DFT results

With MS2, we obtain for CsScGeBr6 in P312 an atomic volume of 39.4 A^3/atom.

Calculations on tetragonal BaSrGa2Ge2 in P4mm with DFT (LDA) yield an atomic volume of 25.7 A^3/atom.

Calculations on tetragonal ordered In0.2Al0.8P in I-4 with DFT (LDA) yield an atomic volume of 20.8 A^3/atom.

Calculations on orthorhombic Cd3Ag in Cmmm with DFT-HSE06 yield an atomic volume of 20.4 A^3/atom.